At the r2SCAN meta-GGA level, TcZr$_2$H$_2$ [I4/mmm] shows a total magnetic moment per atom of 0.00 μ_B/atom.

According to HSE06 hybrid DFT, AgCdBr3 [R3c] has a total magnetic moment per atom of 0.00 μ_B/atom.

According to r2SCAN+rVV10, VKBr$_3$ [Pnma] has a total magnetic moment per atom of 0.00 μ_B/atom.

At the r2SCAN+rVV10 level, Sc$_2$CF$_2$ [Cmce] shows a total magnetic moment per atom of 0.00 μ_B/atom.

According to r2SCAN meta-GGA, Cu$_3$Se$_8$ [R$\bar{3}$] has a total magnetic moment per atom of 0.00 μ_B/atom.

According to r2SCAN meta-GGA, ZnCu$_3$NiLa [P$\bar{6}$m2] has a total magnetic moment per atom of 0.00 μ_B/atom.

At the r2SCAN meta-GGA level, NaPaAs$_2$O$_8$ [I$\bar{4}$] shows a total magnetic moment per atom of 0.00 μ_B/atom.

At the r2SCAN meta-GGA level, RuFeSr$_2$O$_6$ [P4/mmm] shows a total magnetic moment per atom of 0.00 μ_B/atom.

At the HSE06 hybrid DFT level, TcK$_2$OF$_4$ [P4/mmm] shows a total magnetic moment per atom of 0.00 μ_B/atom.

At the r2SCAN+rVV10 level, ReAlO$_2$F$_4$ [P4/mmm] shows a total magnetic moment per atom of 0.00 μ_B/atom.

At the r2SCAN+rVV10 level, Fe$_2$OCl$_4$ [C2/m] shows a total magnetic moment per atom of 0.00 μ_B/atom.

According to DFT (PBE), ScBa$_2$O$_3$F [P4/nmm] has a total magnetic moment per atom of 0.00 μ_B/atom.

According to r2SCAN meta-GGA, MoBeB [Cmcm] has a total magnetic moment per atom of 0.00 μ_B/atom.

At the r2SCAN+rVV10 level, In$_2$Ag$_2$GeSe$_6$ [Cc] shows a total magnetic moment per atom of 0.00 μ_B/atom.

At the r2SCAN meta-GGA level, VMnCuO$_5$ [C2/c] shows a total magnetic moment per atom of 0.00 μ_B/atom.

According to r2SCAN+rVV10, ZnBe2I4Br2 [P42/m] has a total magnetic moment per atom of 0.00 μ_B/atom.

At the r2SCAN+rVV10 level, AuI2Cl [P-421m] shows a total magnetic moment per atom of 0.00 μ_B/atom.

At the r2SCAN+rVV10 level, CBr$_3$F [Pnma] shows a total magnetic moment per atom of 0.00 μ_B/atom.

At the r2SCAN meta-GGA level, SnCeBa$_2$O$_6$ [C2/m] shows a total magnetic moment per atom of 0.00 μ_B/atom.

At the r2SCAN meta-GGA level, Al$_6$Hf [Cmmm] shows a total magnetic moment per atom of 0.00 μ_B/atom.

According to r2SCAN meta-GGA, rhombohedral GaF$_3$ has a total magnetic moment per atom of 0.00 μ_B/atom.

According to r2SCAN meta-GGA, SnTh$_2$O$_2$ [I4/mmm] has a total magnetic moment per atom of 0.00 μ_B/atom.

According to r2SCAN meta-GGA, AuZrHf [I4mm] has a total magnetic moment per atom of 0.00 μ_B/atom.

According to r2SCAN+D4, AuYCl$_6$ [C2] has a total magnetic moment per atom of 0.00 μ_B/atom.

According to r2SCAN+rVV10, CdTl$_2$GeTe$_4$ [I$\bar{4}$2m] has a total magnetic moment per atom of 0.00 μ_B/atom.

At the r2SCAN meta-GGA level, YbAlSi [P-6m2] shows a total magnetic moment per atom of 0.00 μ_B/atom.

According to r2SCAN+rVV10, Ba$_3$AsI$_3$ [I4$_1$32] has a total magnetic moment per atom of 0.00 μ_B/atom.

At the DFT (PBEsol) level, Mn$_2$Na$_6$C$_2$AsPO$_{14}$ [Pm] shows a total magnetic moment per atom of 0.38 μ_B/atom.

According to r2SCAN meta-GGA, Ag$_3$InC$_6$N$_6$ [P$\bar{3}$1m] has a total magnetic moment per atom of 0.00 μ_B/atom.

At the r2SCAN meta-GGA level, Al$_3$Au$_2$IrHf$_3$ [P3m1] shows a total magnetic moment per atom of 0.00 μ_B/atom.

At the r2SCAN meta-GGA level, NaFe4As2 [P42/mnm] shows a total magnetic moment per atom of 0.00 μ_B/atom.

At the r2SCAN meta-GGA level, Al$_4$NiY [Cmcm] shows a total magnetic moment per atom of 0.00 μ_B/atom.